Calculated properties

Ho2V2C3 (C2/m) by r2SCAN meta-GGA → unit cell volume 195.2 Å³, number of formula units Z 2